Simulation summary

When Ag5VO4F2 (space group No. 38) is calculated with r2SCAN+SOC (remark: The undoped crystal's own electrons and holes change the coefficient by 10 μV/K or more up to 10¹⁹ per cm³ at 900 K, and the second set's often at heavier doping and lower temperature too. Those values hang on the gap, and on giving electrons and holes the same relaxation time. r2SCAN usually makes a gap too narrow. HSE06 gives these bands a gap of 1.97 eV), the conductivity-to-relaxation-time ratio (undoped, a direction, 600 K) is 0.00080 ×10¹⁸ per Ω m s, the conductivity-to-relaxation-time ratio (undoped, a direction, 900 K) is 0.032 ×10¹⁸ per Ω m s, the intrinsic electrical conductivity in the b direction divided by the relaxation time at 600 K is 0.00042 ×10¹⁸ per Ω m s, the intrinsic electrical conductivity in the b direction divided by the relaxation time at 900 K is 0.019 ×10¹⁸ per Ω m s, the relaxation-time-normalized electrical conductivity of the undoped crystal parallel to the c axis at 600 K is 0.00070 ×10¹⁸ per Ω m s and the relaxation-time-normalized electrical conductivity of the undoped crystal parallel to the c axis at 900 K is 0.029 ×10¹⁸ per Ω m s. We ran HSE06+SOC on defect chalcopyrite HgGa2Te4 (space group I-4) and found that its conductivity-to-relaxation-time ratio (undoped, a direction, 600 K) is 1.9e-05 ×10¹⁸ per Ω m s, its conductivity-to-relaxation-time ratio (undoped, a direction, 900 K) is 0.0024 ×10¹⁸ per Ω m s, its relaxation-time-normalized electrical conductivity of the undoped crystal parallel to the c axis at 600 K is 1.4e-05 ×10¹⁸ per Ω m s and its relaxation-time-normalized electrical conductivity of the undoped crystal parallel to the c axis at 900 K is 0.0019 ×10¹⁸ per Ω m s. We ran r2SCAN+SOC on PdGeS (space group No. 29) (remark: The undoped crystal's own electrons and holes change the coefficient by 10 μV/K or more up to 10¹⁸ per cm³ at 300 K, up to 10¹⁹ at 600 K and up to 10²⁰ at 900 K, and the second set's often at heavier doping and lower temperature too. Those values, of which some even have their sign reversed, hang on the gap, and on giving electrons and holes the same relaxation time. r2SCAN usually makes a gap too narrow. HSE06 gives these bands a gap of 0.46 eV) and found that its undoped conductivity σ divided by scattering time τ at 300 K is 0.018 ×10¹⁸ per Ω m s, its undoped conductivity σ divided by scattering time τ at 600 K is 0.66 ×10¹⁸ per Ω m s and its undoped conductivity σ divided by scattering time τ at 900 K is 2.8 ×10¹⁸ per Ω m s. When K2CdPb (space group Cmcm) is calculated with r2SCAN+SOC (remark: The undoped crystal's own electrons and holes change the coefficient by 10 μV/K or more up to 10¹⁸ per cm³ at 300 K, up to 10²⁰ at 600 K and up to 10²⁰ at 900 K, and the second set's often at heavier doping and lower temperature too. Those values, of which some even have their sign reversed, hang on the gap, and on giving electrons and holes the same relaxation time. r2SCAN usually makes a gap too narrow. HSE06 gives these bands a gap of 0.36 eV), the conductivity-to-relaxation-time ratio (undoped, a direction, 300 K) is 0.033 ×10¹⁸ per Ω m s, the conductivity-to-relaxation-time ratio (undoped, a direction, 600 K) is 0.74 ×10¹⁸ per Ω m s, the conductivity-to-relaxation-time ratio (undoped, a direction, 900 K) is 2.2 ×10¹⁸ per Ω m s, the intrinsic electrical conductivity in the b direction divided by the relaxation time at 300 K is 0.025 ×10¹⁸ per Ω m s, the intrinsic electrical conductivity in the b direction divided by the relaxation time at 600 K is 0.54 ×10¹⁸ per Ω m s and the intrinsic electrical conductivity in the b direction divided by the relaxation time at 900 K is 1.6 ×10¹⁸ per Ω m s. We ran r2SCAN+SOC on TiCoAs (space group Pnma) (remark: The undoped crystal's own electrons and holes change the coefficient by 10 μV/K or more up to 10²¹ per cm³ at 300 K, up to 10²¹ at 600 K and up to 10²¹ at 900 K, and the second set's often at heavier doping and lower temperature too. Those values, of which some even have their sign reversed, hang on the overlap, and on giving electrons and holes the same relaxation time. r2SCAN can close a real gap. HSE06 gives these bands no gap) and found that its undoped conductivity σ divided by scattering time τ at 300 K is 18 ×10¹⁸ per Ω m s, its undoped conductivity σ divided by scattering time τ at 600 K is 25 ×10¹⁸ per Ω m s and its undoped conductivity σ divided by scattering time τ at 900 K is 32 ×10¹⁸ per Ω m s. When Zr3Ni4Ge4 (space group No. 71) is calculated with r2SCAN+SOC (remark: The undoped crystal's own electrons and holes change the coefficient by 10 μV/K or more up to 10²⁰ per cm³ at 300 K, up to 10²¹ at 600 K and up to 10²¹ at 900 K, and the second set's often at heavier doping and lower temperature too. Those values hang on the overlap, and on giving electrons and holes the same relaxation time. HSE06 gives these bands no gap), the undoped conductivity σ divided by scattering time τ at 300 K is 72 ×10¹⁸ per Ω m s, the undoped conductivity σ divided by scattering time τ at 600 K is 81 ×10¹⁸ per Ω m s and the undoped conductivity σ divided by scattering time τ at 900 K is 88 ×10¹⁸ per Ω m s. When LaP5 (space group No. 11) is calculated with r2SCAN+SOC (remark: The undoped crystal's own electrons and holes change the coefficient by 10 μV/K or more up to 10¹⁸ per cm³ at 300 K, up to 10¹⁹ at 600 K and up to 10²⁰ at 900 K, and the second set's often at heavier doping and lower temperature too. Those values, of which some even have their sign reversed, hang on the gap, and on giving electrons and holes the same relaxation time. r2SCAN usually makes a gap too narrow. HSE06 gives these bands a gap of 0.61 eV), the intrinsic electrical conductivity in the most conductive direction divided by the relaxation time at 300 K is 0.0089 ×10¹⁸ per Ω m s, the intrinsic electrical conductivity in the most conductive direction divided by the relaxation time at 600 K is 0.50 ×10¹⁸ per Ω m s, the intrinsic electrical conductivity in the most conductive direction divided by the relaxation time at 900 K is 2.4 ×10¹⁸ per Ω m s, the second-largest eigenvalue of the σ/τ tensor at zero doping and 300 K is 0.0066 ×10¹⁸ per Ω m s, the second-largest eigenvalue of the σ/τ tensor at zero doping and 600 K is 0.39 ×10¹⁸ per Ω m s and the second-largest eigenvalue of the σ/τ tensor at zero doping and 900 K is 1.9 ×10¹⁸ per Ω m s. We ran HSE06+SOC on AgVTeO6 (space group No. 163) and found that its conductivity-to-relaxation-time ratio (undoped, a direction, 600 K) is 0.00037 ×10¹⁸ per Ω m s, its conductivity-to-relaxation-time ratio (undoped, a direction, 900 K) is 0.021 ×10¹⁸ per Ω m s, its relaxation-time-normalized electrical conductivity of the undoped crystal parallel to the c axis at 600 K is 0.00014 ×10¹⁸ per Ω m s and its relaxation-time-normalized electrical conductivity of the undoped crystal parallel to the c axis at 900 K is 0.0072 ×10¹⁸ per Ω m s. We ran HSE06+SOC on Li4Pt3Si (space group No. 155) and found that its conductivity-to-relaxation-time ratio (undoped, a direction, 300 K) is 200 ×10¹⁸ per Ω m s, its conductivity-to-relaxation-time ratio (undoped, a direction, 600 K) is 210 ×10¹⁸ per Ω m s, its conductivity-to-relaxation-time ratio (undoped, a direction, 900 K) is 210 ×10¹⁸ per Ω m s, its relaxation-time-normalized electrical conductivity of the undoped crystal parallel to the c axis at 300 K is 180 ×10¹⁸ per Ω m s, its relaxation-time-normalized electrical conductivity of the undoped crystal parallel to the c axis at 600 K is 170 ×10¹⁸ per Ω m s and its relaxation-time-normalized electrical conductivity of the undoped crystal parallel to the c axis at 900 K is 170 ×10¹⁸ per Ω m s. We ran HSE06+SOC on BaMgSi (space group Pnma) and found that its conductivity-to-relaxation-time ratio (undoped, a direction, 300 K) is 0.0020 ×10¹⁸ per Ω m s, its conductivity-to-relaxation-time ratio (undoped, a direction, 600 K) is 0.20 ×10¹⁸ per Ω m s, its conductivity-to-relaxation-time ratio (undoped, a direction, 900 K) is 1.1 ×10¹⁸ per Ω m s, its intrinsic electrical conductivity in the b direction divided by the relaxation time at 300 K is 0.0030 ×10¹⁸ per Ω m s, its intrinsic electrical conductivity in the b direction divided by the relaxation time at 600 K is 0.32 ×10¹⁸ per Ω m s and its intrinsic electrical conductivity in the b direction divided by the relaxation time at 900 K is 1.9 ×10¹⁸ per Ω m s. We ran r2SCAN+SOC on CaMoN3 (space group No. 12) (remark: The undoped crystal's own electrons and holes change the coefficient by 10 μV/K or more up to 10¹⁹ per cm³ at 900 K, and the second set's often at heavier doping and lower temperature too. Those values hang on the gap, and on giving electrons and holes the same relaxation time. r2SCAN usually makes a gap too narrow. HSE06 gives these bands a gap of 1.73 eV) and found that its undoped conductivity σ divided by scattering time τ at 600 K is 0.00036 ×10¹⁸ per Ω m s and its undoped conductivity σ divided by scattering time τ at 900 K is 0.022 ×10¹⁸ per Ω m s. We ran HSE06+SOC on rutile PtO2 (space group No. 136) and found that its undoped conductivity σ divided by scattering time τ at 600 K is 0.0033 ×10¹⁸ per Ω m s and its undoped conductivity σ divided by scattering time τ at 900 K is 0.068 ×10¹⁸ per Ω m s. We ran HSE06+SOC on rhombohedral Sb2Se3 (space group No. 166) and found that its conductivity-to-relaxation-time ratio (undoped, a direction, 300 K) is 0.014 ×10¹⁸ per Ω m s, its conductivity-to-relaxation-time ratio (undoped, a direction, 600 K) is 0.27 ×10¹⁸ per Ω m s, its conductivity-to-relaxation-time ratio (undoped, a direction, 900 K) is 1.1 ×10¹⁸ per Ω m s, its relaxation-time-normalized electrical conductivity of the undoped crystal parallel to the c axis at 300 K is 0.0091 ×10¹⁸ per Ω m s, its relaxation-time-normalized electrical conductivity of the undoped crystal parallel to the c axis at 600 K is 0.14 ×10¹⁸ per Ω m s and its relaxation-time-normalized electrical conductivity of the undoped crystal parallel to the c axis at 900 K is 0.50 ×10¹⁸ per Ω m s. When Li2NbO3 (space group C2/m) is calculated with HSE06+SOC, the undoped conductivity σ divided by scattering time τ at 900 K is 0.00041 ×10¹⁸ per Ω m s. We ran r2SCAN+SOC on TaPtS5 (space group No. 63) (remark: The undoped crystal's own electrons and holes change the coefficient by 10 μV/K or more up to 10²⁰ per cm³ at 300 K, up to 10²¹ at 600 K and up to 10²¹ at 900 K, and the second set's often at heavier doping and lower temperature too. Those values hang on the overlap, and on giving electrons and holes the same relaxation time. r2SCAN can close a real gap. HSE06 gives these bands no gap) and found that its undoped conductivity σ divided by scattering time τ at 300 K is 97 ×10¹⁸ per Ω m s, its undoped conductivity σ divided by scattering time τ at 600 K is 100 ×10¹⁸ per Ω m s and its undoped conductivity σ divided by scattering time τ at 900 K is 100 ×10¹⁸ per Ω m s. When ordered Mg0.25Hg0.75S (space group No. 215) is calculated with r2SCAN+SOC (remark: The undoped crystal's own electrons and holes change the coefficient by 10 μV/K or more up to 10¹⁹ per cm³ at 900 K, and the second set's often at heavier doping and lower temperature too. Those values hang on the gap, and on giving electrons and holes the same relaxation time. r2SCAN usually makes a gap too narrow. HSE06 gives these bands a gap of 1.36 eV), the undoped conductivity σ divided by scattering time τ at 600 K is 0.0036 ×10¹⁸ per Ω m s and the undoped conductivity σ divided by scattering time τ at 900 K is 0.078 ×10¹⁸ per Ω m s. We ran r2SCAN+SOC on Pd(AsF6)2 (space group No. 2) (remark: The undoped crystal's own electrons and holes change the coefficient by 10 μV/K or more up to 10¹⁹ per cm³ at 600 K and up to 10²⁰ at 900 K, and the second set's often at heavier doping and lower temperature too. Those values, of which some even have their sign reversed, hang on the gap, and on giving electrons and holes the same relaxation time. r2SCAN usually makes a gap too narrow. HSE06 gives these bands a gap of 2.97 eV; The holes are so heavy that they may hop rather than move in bands, which the calculation assumes) and found that its undoped conductivity σ divided by scattering time τ at 600 K is 0.0011 ×10¹⁸ per Ω m s and its undoped conductivity σ divided by scattering time τ at 900 K is 0.028 ×10¹⁸ per Ω m s. We ran HSE06+SOC on Hg2P3Cl (space group No. 15) and found that its intrinsic electrical conductivity in the most conductive direction divided by the relaxation time at 900 K is 0.00017 ×10¹⁸ per Ω m s, its second-largest eigenvalue of the σ/τ tensor at zero doping and 900 K is 0.00014 ×10¹⁸ per Ω m s and its undoped electrical conductivity over relaxation time along the third principal axis at 900 K is 0.00012 ×10¹⁸ per Ω m s. When CuGaSeS (space group No. 24) is calculated with HSE06+SOC, the conductivity-to-relaxation-time ratio (undoped, a direction, 900 K) is 0.00012 ×10¹⁸ per Ω m s, the intrinsic electrical conductivity in the b direction divided by the relaxation time at 900 K is 0.00011 ×10¹⁸ per Ω m s and the relaxation-time-normalized electrical conductivity of the undoped crystal parallel to the c axis at 900 K is 0.00011 ×10¹⁸ per Ω m s. When CuMg2InSe4 (space group Cm) is calculated with HSE06+SOC, the intrinsic electrical conductivity in the most conductive direction divided by the relaxation time at 600 K is 0.00038 ×10¹⁸ per Ω m s, the intrinsic electrical conductivity in the most conductive direction divided by the relaxation time at 900 K is 0.018 ×10¹⁸ per Ω m s, the second-largest eigenvalue of the σ/τ tensor at zero doping and 600 K is 0.00030 ×10¹⁸ per Ω m s, the second-largest eigenvalue of the σ/τ tensor at zero doping and 900 K is 0.015 ×10¹⁸ per Ω m s, the undoped electrical conductivity over relaxation time along the third principal axis at 600 K is 0.00017 ×10¹⁸ per Ω m s and the undoped electrical conductivity over relaxation time along the third principal axis at 900 K is 0.0080 ×10¹⁸ per Ω m s. We ran r2SCAN+SOC on PtSnS4 (space group No. 10) (remark: The undoped crystal's own electrons and holes change the coefficient by 10 μV/K or more up to 10¹⁸ per cm³ at 900 K, and the second set's often at heavier doping and lower temperature too. Those values hang on the gap, and on giving electrons and holes the same relaxation time. r2SCAN usually makes a gap too narrow. HSE06 gives these bands a gap of 1.82 eV) and found that its intrinsic electrical conductivity in the most conductive direction divided by the relaxation time at 600 K is 7.6e-05 ×10¹⁸ per Ω m s, its intrinsic electrical conductivity in the most conductive direction divided by the relaxation time at 900 K is 0.0078 ×10¹⁸ per Ω m s, its second-largest eigenvalue of the σ/τ tensor at zero doping and 600 K is 4.5e-05 ×10¹⁸ per Ω m s, its second-largest eigenvalue of the σ/τ tensor at zero doping and 900 K is 0.0059 ×10¹⁸ per Ω m s, its undoped electrical conductivity over relaxation time along the third principal axis at 600 K is 4.5e-05 ×10¹⁸ per Ω m s and its undoped electrical conductivity over relaxation time along the third principal axis at 900 K is 0.0048 ×10¹⁸ per Ω m s. When Cu2SiS3 (space group Imm2) is calculated with HSE06+SOC, the conductivity-to-relaxation-time ratio (undoped, a direction, 600 K) is 0.00050 ×10¹⁸ per Ω m s, the conductivity-to-relaxation-time ratio (undoped, a direction, 900 K) is 0.034 ×10¹⁸ per Ω m s, the intrinsic electrical conductivity in the b direction divided by the relaxation time at 600 K is 5.8e-05 ×10¹⁸ per Ω m s, the intrinsic electrical conductivity in the b direction divided by the relaxation time at 900 K is 0.0033 ×10¹⁸ per Ω m s, the relaxation-time-normalized electrical conductivity of the undoped crystal parallel to the c axis at 600 K is 6.1e-05 ×10¹⁸ per Ω m s and the relaxation-time-normalized electrical conductivity of the undoped crystal parallel to the c axis at 900 K is 0.0041 ×10¹⁸ per Ω m s. When PbS3 (space group P21/m) is calculated with HSE06+SOC, the undoped conductivity σ divided by scattering time τ at 300 K is 1.4e-05 ×10¹⁸ per Ω m s, the undoped conductivity σ divided by scattering time τ at 600 K is 0.013 ×10¹⁸ per Ω m s and the undoped conductivity σ divided by scattering time τ at 900 K is 0.16 ×10¹⁸ per Ω m s. When WAlB MAB phase is calculated with r2SCAN+SOC (remark: The undoped crystal's own electrons and holes change the coefficient by 10 μV/K or more up to 10²¹ per cm³ at 300 K, up to 10²¹ at 600 K and up to 10²¹ at 900 K, and the second set's often at heavier doping and lower temperature too. Those values, of which some even have their sign reversed, hang on the overlap, and on giving electrons and holes the same relaxation time. r2SCAN can close a real gap. HSE06 gives these bands no gap), the conductivity-to-relaxation-time ratio (undoped, a direction, 300 K) is 320 ×10¹⁸ per Ω m s, the conductivity-to-relaxation-time ratio (undoped, a direction, 600 K) is 330 ×10¹⁸ per Ω m s, the conductivity-to-relaxation-time ratio (undoped, a direction, 900 K) is 350 ×10¹⁸ per Ω m s, the intrinsic electrical conductivity in the b direction divided by the relaxation time at 300 K is 80 ×10¹⁸ per Ω m s, the intrinsic electrical conductivity in the b direction divided by the relaxation time at 600 K is 81 ×10¹⁸ per Ω m s and the intrinsic electrical conductivity in the b direction divided by the relaxation time at 900 K is 82 ×10¹⁸ per Ω m s. We ran HSE06+SOC on LiBa2Si3 (space group No. 70) and found that its relaxation-time-normalized electrical conductivity of the undoped crystal parallel to the c axis at 300 K is 0.0032 ×10¹⁸ per Ω m s, its relaxation-time-normalized electrical conductivity of the undoped crystal parallel to the c axis at 600 K is 0.26 ×10¹⁸ per Ω m s and its relaxation-time-normalized electrical conductivity of the undoped crystal parallel to the c axis at 900 K is 1.3 ×10¹⁸ per Ω m s. When ZrP2 (space group No. 62) is calculated with r2SCAN+SOC (remark: The undoped crystal's own electrons and holes change the coefficient by 10 μV/K or more up to 10²¹ per cm³ at 300 K, up to 10²¹ at 600 K and up to 10²¹ at 900 K, and the second set's often at heavier doping and lower temperature too. Those values, of which some even have their sign reversed, hang on the overlap, and on giving electrons and holes the same relaxation time. r2SCAN can close a real gap. HSE06 gives these bands no gap), the relaxation-time-normalized electrical conductivity of the undoped crystal parallel to the c axis at 600 K is 49 ×10¹⁸ per Ω m s and the relaxation-time-normalized electrical conductivity of the undoped crystal parallel to the c axis at 900 K is 51 ×10¹⁸ per Ω m s. When LiLaGe2 (space group No. 62) is calculated with HSE06+SOC, the relaxation-time-normalized electrical conductivity of the undoped crystal parallel to the c axis at 300 K is 49 ×10¹⁸ per Ω m s, the relaxation-time-normalized electrical conductivity of the undoped crystal parallel to the c axis at 600 K is 50 ×10¹⁸ per Ω m s and the relaxation-time-normalized electrical conductivity of the undoped crystal parallel to the c axis at 900 K is 51 ×10¹⁸ per Ω m s. When BiInAl2S6 (space group C2/c) is calculated with r2SCAN+SOC, the intrinsic electrical conductivity in the most conductive direction divided by the relaxation time at 900 K is 0.00025 ×10¹⁸ per Ω m s, the second-largest eigenvalue of the σ/τ tensor at zero doping and 900 K is 0.00021 ×10¹⁸ per Ω m s and the undoped electrical conductivity over relaxation time along the third principal axis at 900 K is 0.00013 ×10¹⁸ per Ω m s. When K2CuVS4 (space group No. 70) is calculated with r2SCAN+SOC (remark: The undoped crystal's own electrons and holes change the coefficient by 10 μV/K or more up to 10¹⁸ per cm³ at 900 K, and the second set's often at heavier doping and lower temperature too. Those values hang on the gap, and on giving electrons and holes the same relaxation time. r2SCAN usually makes a gap too narrow. HSE06 gives these bands a gap of 2.29 eV), the undoped conductivity σ divided by scattering time τ at 900 K is 0.0020 ×10¹⁸ per Ω m s. We ran r2SCAN+SOC on SrPdPt2O6 (space group No. 65) (remark: The undoped crystal's own electrons and holes change the coefficient by 10 μV/K or more up to 10¹⁸ per cm³ at 300 K, up to 10²⁰ at 600 K and up to 10²⁰ at 900 K, and the second set's often at heavier doping and lower temperature too. Those values hang on the gap, and on giving electrons and holes the same relaxation time. r2SCAN usually makes a gap too narrow. HSE06 gives these bands a gap of 1.67 eV) and found that its undoped conductivity σ divided by scattering time τ at 300 K is 0.0021 ×10¹⁸ per Ω m s, its undoped conductivity σ divided by scattering time τ at 600 K is 0.26 ×10¹⁸ per Ω m s and its undoped conductivity σ divided by scattering time τ at 900 K is 1.5 ×10¹⁸ per Ω m s. When Na3NpO4(OH)2 (space group Fdd2) is calculated with r2SCAN+SOC (remark: The undoped crystal's own electrons and holes change the coefficient by 10 μV/K or more up to 10¹⁸ per cm³ at 900 K, and the second set's often at heavier doping and lower temperature too. Those values hang on the gap, and on giving electrons and holes the same relaxation time. r2SCAN usually makes a gap too narrow. HSE06 gives these bands a gap of 3.14 eV; The holes are so heavy that they may hop rather than move in bands, which the calculation assumes), the conductivity-to-relaxation-time ratio (undoped, a direction, 900 K) is 0.00096 ×10¹⁸ per Ω m s, the intrinsic electrical conductivity in the b direction divided by the relaxation time at 900 K is 0.0014 ×10¹⁸ per Ω m s and the relaxation-time-normalized electrical conductivity of the undoped crystal parallel to the c axis at 900 K is 0.00046 ×10¹⁸ per Ω m s. We ran r2SCAN+SOC on Ag5(PO4)Se (space group No. 129) (remark: The undoped crystal's own electrons and holes change the coefficient by 10 μV/K or more up to 10¹⁸ per cm³ at 600 K and up to 10¹⁹ at 900 K, and the second set's often at heavier doping and lower temperature too. Those values hang on the gap, and on giving electrons and holes the same relaxation time. r2SCAN usually makes a gap too narrow. HSE06 gives these bands a gap of 1.34 eV) and found that its undoped conductivity σ divided by scattering time τ at 600 K is 0.016 ×10¹⁸ per Ω m s and its undoped conductivity σ divided by scattering time τ at 900 K is 0.21 ×10¹⁸ per Ω m s.